First-principles data

DFT (r2SCAN) gives Bi2CuO4 [P4/ncc, No. 130] a percent change of axes for 1 percent of volume (a) of 0.33 and a percent change of axes for 1 percent of volume (c) of 0.35.
DFT (r2SCAN) gives Mg2Rh5GaB2 [P4/mbm, No. 127] a percent change of axes for 1 percent of volume (a) of 0.36 and a percent change of axes for 1 percent of volume (c) of 0.28.
DFT (r2SCAN) predicts that D019 Ti3In [P6_3/mmc, No. 194] has a percent change of axes for 1 percent of volume (a) of 0.35 and a percent change of axes for 1 percent of volume (c) of 0.30.
DFT (r2SCAN) gives CaPtSb [Pnma, No. 62] a percent change of axes for 1 percent of volume (a) of 0.52, a percent change of axes for 1 percent of volume (b) of 0.26 and a percent change of axes for 1 percent of volume (c) of 0.22.
DFT (r2SCAN) predicts that C40 TaSi2 [P6422] has a percent change of axes for 1 percent of volume (a) of 0.37 and a percent change of axes for 1 percent of volume (c) of 0.26.
DFT (r2SCAN) gives Sc3CuO [Cmcm, No. 63] a percent change of axes for 1 percent of volume (a) of 0.29, a percent change of axes for 1 percent of volume (b) of 0.40 and a percent change of axes for 1 percent of volume (c) of 0.31.
DFT (r2SCAN) gives BiNbO4 [P-1] a percent change of axes for 1 percent of volume (a) of 0.19, a percent change of axes for 1 percent of volume (b) of 0.30 and a percent change of axes for 1 percent of volume (c) of 0.51.
DFT (r2SCAN) predicts that Ca3Ti2O7 [Cmc21] has a percent change of axes for 1 percent of volume (a) of 0.23, a percent change of axes for 1 percent of volume (b) of 0.34 and a percent change of axes for 1 percent of volume (c) of 0.43.
DFT (r2SCAN) predicts that Rb(HF)(H2PO4) [Pna2_1, No. 33] has a percent change of axes for 1 percent of volume (a) of 0.26, a percent change of axes for 1 percent of volume (b) of 0.19 and a percent change of axes for 1 percent of volume (c) of 0.55.
DFT (r2SCAN) predicts that Nb4O5 [P42/nmc] has a percent change of axes for 1 percent of volume (a) of 0.34 and a percent change of axes for 1 percent of volume (c) of 0.32.
r²SCAN+rVV10 predicts that Sr2Ca2As2O [I4/mmm, No. 139] has a percent change of axes for 1 percent of volume (a) of 0.31 and a percent change of axes for 1 percent of volume (c) of 0.38.
r²SCAN+rVV10 predicts that Bi2TeSe2 [R3m, No. 160] has a percent change of axes for 1 percent of volume (a) of 0.16 and a percent change of axes for 1 percent of volume (c) of 0.68.
DFT (r2SCAN) gives TiGeSi [C2/c, No. 15] a percent change of axes for 1 percent of volume (a) of 0.35, a percent change of axes for 1 percent of volume (b) of 0.42 and a percent change of axes for 1 percent of volume (c) of 0.25.
DFT (r2SCAN) predicts that ScFeSi [Pnma, No. 62] has a percent change of axes for 1 percent of volume (a) of 0.26, a percent change of axes for 1 percent of volume (b) of 0.45 and a percent change of axes for 1 percent of volume (c) of 0.30.